Calculated properties

When sodium tetrathiotantalate (space group P-43m) is calculated with r²SCAN+rVV10, the cell volume V is 320.2 Å³, the number of formula units Z is 1 and the volume per atom is 40.02 Å³.
When Ti6C3S2 (space group C2/m) is calculated with MACE-MPA-0 (machine-learned potential), the cell volume is 288.4 Å³ and the number of atoms in the cell is 22.
We ran MACE-MPA-0 (machine-learned potential) on SnSiGe2O8 (space group C2/c) and found that its conventional cell volume is 477.0 Å³ and its number of formula units Z is 4.
When Ag2CuNi (space group C2/m) is calculated with PBEsol, the volume of the conventional unit cell is 110.8 Å³, the number of atoms in the cell is 8 and the volume per atom is 13.85 Å³.
When ScBaSb (space group P4/nmm) is calculated with PBEsol, the cell volume V (Z = 2) is 190.7 Å³.
We ran PET-OMat-S (machine-learned potential) on Al2Nb4CN (space group P-31m) and found that its unit cell volume (Z = 3) is 352.1 Å³.
We ran r²SCAN+rVV10 on SnGe7Te8 (space group R3m) and found that its volume of the unit cell (hexagonal axes) is 1339 Å³, its number of formula units Z is 3 and its volume per atom is 27.90 Å³.
When ZnMgTe2 (space group Cm) is calculated with r²SCAN+rVV10, the unit cell volume is 491.5 Å³ and the number of formula units Z is 4.
When NiCuAl2 (space group P4/mmm) is calculated with SevenNet-0 (machine-learned potential) (remark: doubtful: it relaxed to a cell whose proportions differ from the given one's by over 8%), the conventional cell volume (4 atoms) is 51.17 Å³.
We ran PBEsol on ZnPd (space group R-3m) and found that its unit-cell volume (hexagonal axes) is 84.95 Å³ and its number of atoms in the cell is 6.
We ran r²SCAN+U+rVV10 on VCa4O5 (space group R-3m) and found that its unit cell volume (hexagonal axes, Z = 3) is 382.2 Å³.
When TaHf3C (space group Pm-3m) is calculated with SevenNet-l3i5 (machine-learned potential), the unit cell volume is 92.72 Å³, the number of atoms in the cell is 5 and the volume per atom is 18.54 Å³.
We ran r2SCAN on T2 phase W5SiB2 and found that its unit cell volume is 403.2 Å³ and its number of atoms in the cell is 32.
When GaSBr (space group C2/m) is calculated with BEEF-vdW, the cell volume V is 367.0 Å³ and the number of atoms in the cell is 12.
When Ti3S2Te4 (space group P3m1) is calculated with r²SCAN+rVV10, the unit-cell volume is 223.1 Å³ and the number of atoms in the cell is 9.
When Cs3TeH (space group Pm-3m) is calculated with PET-OMat-S+D3(BJ) (machine-learned potential), the cell volume V is 200.4 Å³, the number of atoms in the cell is 5 and the volume per atom is 40.09 Å³.